Compound & Symmetry & Functional & Sc 3d orbital occupancy per atom & E_F-referenced center of mass of the occupied Sc 3d partial DOS [eV] & C 2p orbital occupancy per atom & E_F-referenced center of mass of the occupied C 2p partial DOS [eV] & Te 5s orbital occupancy per atom & E_F-referenced center of mass of the occupied Te 5s partial DOS [eV] \\
\hline
Sc8CTe3Se3 & R-3m & DFT-r2SCAN & 2.0 & -2.57 & 3.5 & -3.06 & 1.7 & -12.49 \\